Within r2SCAN+rVV10 with HSE06 band edges, a titanium dioxide (101) (P42/mnm)/olivine-type calcium orthogermanate (100) heterostructure is found to have a valence offset (film less substrate) of 0.897 eV and a conduction offset (film less substrate) of -1.18 eV.